Computed values

Within r2SCAN, Al1 Mo4 W1 (C2/m, No. 12) is found to have a volume of the conventional unit cell (Z = 2) of 186.1 Å³.
Within r2SCAN, B2 Ir5 Mg1 Y2 (P4/mbm, No. 127) is found to have a unit-cell volume (20 atoms) of 292.6 Å³.